First-principles data

According to WC, PtAu5 (space group #12) has a density of states within about 0.2 eV of the Fermi energy of 0.349 states/eV per atom.